{"formula": "Ba0.75Sr0.25Cu2O2", "sg": "I41/amd", "case": "random alloy", "xc": "r²SCAN", "formation energy [eV/atom]": -1.50}